Q: What does r²SCAN+rVV10 give for a (110)-oriented surface of orthorhombic Zn3HgSe4 in Pmn2_1 (HgSe termination above ZnSe, from the bulk band edges)?
A: The surface electron affinity is 4.6 eV.